ZrW2Mo5 (I4/mmm) by EAM (force field) -> unit-cell volume 261.1 Å³, number of atoms in the cell 16